DFT results

ordered SnS0.75Te0.25 in C2/m, #12
functional: r2SCAN
formation enthalpy: -0.3 eV atom⁻¹

AlCd2AgS4 in I-42m, #121, sulfur-site nitrogen (N_S)
functional: HSE06
(0/-) acceptor level above the valence band: 0.73 eV
(0/-) acceptor level below the conduction band: 1.74 eV

MgFeGe in Pnma
functional: r2SCAN
ħω_p: 1.64 eV
square root of the mean-square Fermi velocity: 2.40 ×10⁵ m/s
figure of merit ρ_0λ: 48.1 ×10⁻¹⁶ Ω m²
minimum plasma frequency: 1.54 eV
ω_p,max: 1.74 eV
resistivity × MFP along the best axis: 45.6 ×10⁻¹⁶ Ω m²

Mn6O11F in Cm, #8
functional: r2SCAN+U
net magnetization: 0.4 μ_B/atom

In4Pd in I4/mmm, #139
functional: r2SCAN
cell volume per atom: 25 Å³ per atom

AuBe5-type Ni5Hf
functional: LDA
remark: doubtful: it includes the strain energy of another functional's geometry
formation enthalpy: -0.4 eV atom⁻¹

ZnNb in P4/mmm, #123
functional: r2SCAN
cell volume per atom: 16 Å³ per atom

Bi2SrLi4 in R-3m, #166
functional: PET-OMAD-S (machine-learned potential)
remark: doubtful
orientation-averaged phonon thermal conductivity at 300 K: 1.819 W m-1 K-1
κ_lat ⊥ c at 300 K: 2.010 W m-1 K-1
phonon thermal conductivity along the c-axis at 300 K: 1.437 W m-1 K-1
isotopically pure lattice thermal conductivity κ_pure at 300 K, averaged over x, y and z: 1.822 W m-1 K-1

C18H4I4N4S4 in P-1, #2, at a pressure of 6 GPa
functional: MS1
remark: doubtful
m_e*: 0.80 mₑ

AlPtSc(0 0 1) slab in Pnma, #62, d_slab = 15.0 Å
functional: PBEsol
work function Φ: 3.6 eV

HgTl2Br4 in C2/m, #12
functional: AM05
remark: doubtful: it relaxed to a cell whose proportions differ from the given one's by over 8%
formation enthalpy: -0.9 eV atom⁻¹

Ga3Ir3NbTa2 in Ama2, #40
functional: LDA
near-Fermi-level density of states (DOS, window half-width ≈ 0.4 eV): 0.385 states/eV per atom

Ga2SrTe4 in I422, #97, p-type carriers
functional: r2SCAN + SOC
remark: The undoped crystal's own electrons and holes change the coefficient by 10 μV/K or more up to 10¹⁸ per cm³ at 600 K and up to 10¹⁹ at 900 K, and the second set's often at heavier doping and lower temperature too. Those values, of which some even have their sign reversed, hang on the gap, and on giving electrons and holes the same relaxation time. r2SCAN usually makes a gap too narrow. HSE06 gives these bands a gap of 0.71 eV
Seebeck coefficient (1e+18 cm⁻³ doping, 300 K): 439 μV K⁻¹
Seebeck coefficient (1e+19 cm⁻³ doping, 300 K): 249 μV K⁻¹
Seebeck coefficient (1e+20 cm⁻³ doping, 300 K): 103 μV K⁻¹
Seebeck coefficient (1e+21 cm⁻³ doping, 300 K): 49 μV K⁻¹

Fr3Rb2O8 in C2/m, #12
functional: r2SCAN+rVV10
net spin magnetic moment including spin–orbit interaction: 2.99 μB per formula unit

Li2CdSiSe2Te2 in Fmm2
functional: PBEsol
theoretical band-gap energy: 0.9 eV

Sc2GeTe in P6_3/mmc, #194
functional: r2SCAN
Fermi-level DOS including spin-orbit effects: 0.15 per eV per atom

Ta4Mo3Rh in Pmmm
functional: r2SCAN
V_zz at the Rh nucleus: 8.75 ×10²¹ V/m²
η_Q(Rh): 0.24

Mo2CGe in R3m, #160, lattice parameters set to V2CGe values
functional: HSE12
near-Fermi-level density of states (DOS, window half-width ≈ 0.2 eV): 0.392 states/eV per atom
average v_F: 6.549 10⁵ m/s

GaNi5Sc12 in Immm, #71
functional: r2SCAN
number of electrons in occupied 3d states per Sc atom: 1.9
normalized first moment of the occupied Sc 3d projected density of states about E_F: -1.50 eV
number of electrons in occupied 3d states per Ni atom: 8.9
normalized first moment of the occupied Ni 3d projected density of states about E_F: -2.32 eV
number of electrons in occupied 4s states per Ga atom: 1.3
normalized first moment of the occupied Ga 4s projected density of states about E_F: -6.32 eV

GaCo6Fe5 in Immm, #71
functional: r2SCAN
N_3d(E_F) of Fe in states/(eV·Fe atom): 0.12
N_3d(E_F) of Co in states/(eV·Co atom): 0.086
N_4s(E_F) of Ga in states/(eV·Ga atom): 0.046
N_4p(E_F) of Ga in states/(eV·Ga atom): 0.23

HfCu2Ba2Se5 in C2/m, #12
functional: r2SCAN+rVV10
V_zz at the Ba nucleus: -7.06 ×10²¹ V/m²
η_Q(Ba): 0.95
magnitude of the Ba quadrupole coupling constant: 40.3 MHz
highest Ba NQR frequency: 23.0 MHz
V_zz at the Cu nucleus: 1.58 ×10²¹ V/m²
η_Q(Cu): 0.07

Sr3IrIn in Pmmn, 193Ir Mössbauer spectrum
functional: r2SCAN
Ir Mössbauer isomer shift with respect to iridium metal: 1.92 mm/s

LaAgSn2Se4 in P2/m, 119Sn Mössbauer spectrum
functional: r2SCAN+rVV10
mean isomer shift δ with respect to CaSnO3 or SnO2: 3.91 mm/s

MoYb2Ba3O9 in P-3m1, #164
functional: r2SCAN
energy offset ΔE to the next same-spin valence band: 0.00 eV